Calculated properties

When Mo2S3 (P21/m, no. 11) is calculated with HSE06, the calculated electronic band gap is 0.0 eV.
We ran HSE06 on the (010) surface of SrCa3IrO6 (C2) (ending in 2 Sr over 2 O, from the bulk band edges) and found that its surface electron affinity χ is 1.4 eV.
We ran PBEsol+D3 on Mg3HgTe4 (P-43m, no. 215) (at 6 gigapascals) (remark: without LO-TO splitting) and found that its highest phonon wavenumber at q = 0 (without LO–TO splitting) is 329 cm^-1.
We ran r²SCAN on the Ni2Ge/Cd2SeTe (110) contact and found that its areal energy density of the interface is 1.14 J m-2.
When P4/mmm TiAl(001) on Fm-3m BaSe(100), fit 2 is calculated with r2SCAN+rVV10, the shortest nearest-neighbor distance across the interface is 2.67 angstrom and the interface dipole potential step ΔV is 2.42 eV.
We ran r2SCAN+U+rVV10 on MnAsF2 (Pm, no. 6) and found that its E_above_hull is 212 meV per atom and its density ρ is 3.79 g/cc.
When MgAg3 (P63/mmc, no. 194) is calculated with r²SCAN, the luminous transmittance of a 10 nm thick film is 43 %, the width of the hyperbolic region is 0.00 eV and the average interband dielectric loss factor ε″ over the 800–2500 nm band is 24.
We ran HSE06 on CaLaO2I (P21/m, no. 11) and found that its calculated min. direct gap is 5.06 eV, its calculated SOC-corrected band gap is 4.81 eV and its calculated lowest direct bandgap including spin-orbit interaction is 4.81 eV.
When a neutral O vacancy in Ba2Si3O8 (P21/c) (site 4e at 0.5 0.65 0.71, O-rich) is calculated with r²SCAN, the ΔE_f is 5.5 eV.
When MgZr5Ru6 (Immm, no. 71) is calculated with r²SCAN, the unscreened intraband plasma energy is 4.77 eV, the minimum Drude plasma frequency over polarization directions is 4.57 eV, the lowest plasmon energy is 12.75 eV, the opaque-surface solar absorptance α_sol is 46 %, the luminous transmittance of a 10 nm thick film is 23 % and the width of the hyperbolic region is 0.00 eV.
We ran r²SCAN on Ga4TiO8 (C2/m, no. 12) and found that its highest phonon frequency ω_max is 813 cm^-1, its arithmetic mean of the phonon frequencies is 393 cm^-1, its T_D derived from the average phonon frequency is 754 K, its largest phonon band gap is 0 cm^-1, its energy of zero-point lattice vibrations is 73.1 meV per atom and its specific isochoric heat capacity c_v at T = 298 K is 0.522 kJ/(kg K).
We ran r2SCAN with HSE06 band edges on a Cl substitutional on O in Ag2(NO3)Br (Pnma, no. 62) (4c site at fractional coordinates (0.29, 0.25, 0.71), chemical potentials from the compound's predicted decomposition products) (remark: By its imaginary polar vibration the perfect crystal would distort at 0 K, and these numbers are for the undistorted form) and found that its defect formation energy of the +1 charge state for E_F at the valence band edge is 1.76 eV and its defect formation energy of the -1 charge state for E_F at the valence band edge is 3.10 eV.
We ran r²SCAN on MoGa (P4/nmm, no. 129) and found that its volume-specific absorption cross-section σ_abs/V of a small sphere in H₂O (400–700 nm) is 6.1 μm²/μm³ and its volume-specific absorption cross-section σ_abs/V of a small sphere in H₂O (700–1350 nm) is 3.9 μm²/μm³.
We ran r2SCAN + spin-orbit coupling on holes in the valence band of Li2Ti6O13 (C2/m, no. 12) (remark: The holes are so heavy that they may hop rather than move in bands, which the calculation assumes) and found that its Seebeck coefficient at 300 K and a carrier concentration of 1e+18 cm⁻³ is 784 μV/K, its Seebeck coefficient at 300 K and a carrier concentration of 1e+19 cm⁻³ is 586 μV/K, its Seebeck coefficient at 300 K and a carrier concentration of 1e+20 cm⁻³ is 387 μV/K and its Seebeck coefficient at 300 K and a carrier concentration of 1e+21 cm⁻³ is 188 μV/K.
When HfVAl2 (I4/mmm, no. 139) is calculated with HSE06, the wavenumber of the lowest-lying optical phonon at the Brillouin zone centre (negative if imaginary) is 33.21 cm^-1.
We ran r2SCAN+rVV10 with HSE06 band edges on rhombohedral MoS2 (0001) on a rhombohedral CuRhO2 (10-11) substrate and found that its band offset VBM(film) − VBM(substrate) is 0.21 eV and its band offset CBM(film) − CBM(substrate) is -0.67 eV.